DFT results

In4GaBi in P4/mmm, no. 123; DFT-r2SCAN; R at λ = 450 nm: 85 %; R at λ = 550 nm: 85 %; R at λ = 633 nm: 85 %; R at λ = 650 nm: 86 %